compound & space group & case & functional & remark & result \\
\hline
tetragonal Zr₂N₂O & No. 139 & - & PBEsol & doubtful & electron band mass 0.32 m0 \\
triclinic C₁₅H₁₃Cl₃N₃NdO & No. 2 & - & r²SCAN+rVV10 & - & energy spacing of the two uppermost valence bands 0.08 eV \\
PbPdBr6 & C2/c & - & r²SCAN+rVV10 shifted to the HSE06 gap & - & theoretical energy difference ΔE (absorption onset minus band gap) 0.06 eV; photon energy at which the direct absorption coefficient reaches 10 μm⁻¹ 1.97 eV; coefficient of direct absorption for 589 nm light 24 per μm; ideal solar cell efficiency for a 0.5 μm thick absorber with direct absorption only 27.0 % \\
orthorhombic NbTaTiHfCN₃ & No. 47 & - & r2SCAN & - & V/N 10.8 Å³ per atom \\
rhombohedral Al₁₂Bi₂Sr₆O₂₇ & No. 146 & - & HSE06 & - & theoretical lowest direct bandgap 4.76 eV; theoretical band gap including spin-orbit coupling 4.21 eV; theoretical minimum direct band gap with spin-orbit coupling 4.21 eV \\
Hf2Co2Sn & P4/mbm & - & r2SCAN & - & V/N 16.9 Å³ per atom \\
tetragonal Al₃Co & No. 136 & - & r2SCAN & - & bulk modulus B_0 120 GPa \\
Rb2Li2SiO4 & P-1 & F on O's site, site 2i at 0.23 0.21 0.9, in the growth that favours it most & r²SCAN with HSE06 band edges & - & E_f(q = +1, E_F = E_VBM) -2.66 eV; E_f(q = -1, E_F = E_VBM) 6.73 eV \\
(010) monoclinic AlGa₂NAs₂ surface & No. 8 & 5.6 Å film & MACE-MPA-0 (machine-learned potential) & - & E_surf 0.54 J m-2 \\
trigonal IrSrTeO₆ & No. 149 & - & r2SCAN & - & energy above the convex hull 28 meV atom⁻¹; cohesive energy E_c 4.73 eV per atom; mass per unit volume 6.51 g/cm3; heat of formation with spin-orbit effects included -1.602 eV per atom \\
cubic InNi₂U & No. 225 & +1.2% biaxial strain in the (001) plane & PBEsol & without LO-TO splitting & top zone-centre optical mode 163 1/cm \\
tetragonal potassium uranate & No. 139 & Ta substitutional on U (Ta(U)) & DD-RSH-CAM & further charges may be stable & trap level E_t − E_v (0/+1) 2.61 eV; trap depth E_c − E_t (0/+1) 3.60 eV; trap level E_t − E_v (-1/0) 3.31 eV; trap depth E_c − E_t (-1/0) 2.90 eV \\
AuCd-type PtMo & - & - & r²SCAN+rVV10 & - & E_form -0.35 eV per atom \\
rhombohedral Al₂Zn₁₃ & No. 166 & - & r2SCAN & - & shear elastic modulus 26.0 GPa; E-modulus 69.8 GPa; Poisson ratio (ν) 0.34; mass per unit volume 6.03 g/cm3; modulus of hydrostatic compression 73.8 GPa; universal anisotropic index 1.4 \\
In₀.₃₁₂₅Al₀.₄₃₇₅Ga₀.₂₅As₀.₆₂₅Sb₀.₃₇₅–Al₀.₆₂₅Ga₀.₃₇₅As₀.₁₂₅Sb₀.₈₇₅ heterointerface, strained to InAs (001) & - & - & HSE06 with spin–orbit coupling & - & conduction band offset of Al₀.₆₂₅Ga₀.₃₇₅As₀.₁₂₅Sb₀.₈₇₅ with respect to In₀.₃₁₂₅Al₀.₄₃₇₅Ga₀.₂₅As₀.₆₂₅Sb₀.₃₇₅ 0.627 eV; valence band offset of In₀.₃₁₂₅Al₀.₄₃₇₅Ga₀.₂₅As₀.₆₂₅Sb₀.₃₇₅ with respect to Al₀.₆₂₅Ga₀.₃₇₅As₀.₁₂₅Sb₀.₈₇₅ -0.163 eV; theoretical bandgap of In₀.₃₁₂₅Al₀.₄₃₇₅Ga₀.₂₅As₀.₆₂₅Sb₀.₃₇₅ 0.881 eV; theoretical bandgap of Al₀.₆₂₅Ga₀.₃₇₅As₀.₁₂₅Sb₀.₈₇₅ 1.35 eV \\
α-zirconium tungstate & - & - & r2SCAN & - & powder SHG coefficient 0.14 pm/V; maximum SHG coefficient d for parallel pump and harmonic polarizations 0.20 pm/V; refractive index 1.84; Miller δ 0.011 pm/V \\